Simulation summary

formula	space group	functional	remark	result
As2CaO8Zr	I-4m2, No. 119	r²SCAN	-	volume of the unit cell (24 atoms) 296.9 Å³; volume per atom 12.37 Å³
In5GaP5As	Pmm2	SevenNet-l3i5 (machine-learned potential)	-	volume of the unit cell (12 atoms) 311.3 Å³
Rh36ScSn23	R3, No. 146	r²SCAN	-	volume of the unit cell (hexagonal axes, 180 atoms) 3200 Å³
Al2CoMn	P4/mmm, No. 123	PBEsol	-	volume of the unit cell (4 atoms) 47.68 Å³
LaBiS3	P21/m	r2SCAN+rVV10	-	volume of the unit cell 259.7 Å³; number of formula units Z 2; volume per atom 25.97 Å³
BiGa	P4/nmm, No. 129	r2SCAN+rVV10	-	volume of the unit cell (Z = 2) 110.6 Å³
As3Ca2Pd4Sb	P-4m2, No. 115	r2SCAN+SOC	-	volume of the unit cell (10 atoms) 198.9 Å³
LaNi3Si2	P63/mmc	r²SCAN	-	volume of the unit cell 184.8 Å³; number of formula units Z 2
rutile F2Mn	-	PBEsol	not the ground state	volume of the unit cell (Z = 2) 78.05 Å³
BaAuInGa2	Imm2	LDA	-	volume of the unit cell 229.6 Å³; number of atoms in the cell 10; volume per atom 22.96 Å³
Mg3Y3CuSi2	P-62m	PET-MAD-S 1.6 (machine-learned potential)	-	volume of the unit cell 191.8 Å³; number of formula units Z 1
ZnBeS2	Pmc21	r²SCAN	-	volume of the unit cell (Z = 2) 135.1 Å³
C3Ta2Ti	Immm, No. 71	TM	-	volume of the unit cell 128.8 Å³; number of formula units Z 2
F5Mn2	P-1, No. 2	PBE	-	volume of the unit cell (14 atoms) 193.3 Å³
BGa2N3	Imm2, No. 44	PBEsol	-	volume of the unit cell (Z = 2) 111.5 Å³; volume per atom 9.292 Å³
Ti2InC	P63/mmc	revPBE	-	volume of the unit cell (8 atoms) 123.8 Å³; volume per atom 15.48 Å³